Simulation summary

## Ba4Ag3Te [Pm]
DFT (r2SCAN) results
energy above hull: 104 meV/atom
cohesive energy: 3.00 eV/atom
states at Fermi level: 0.66 per eV per atom
unenhanced Sommerfeld coefficient: 12.40 mJ/(mol K²)
density: 5.52 g/cm³
formation energy with spin-orbit coupling: -0.624 eV/atom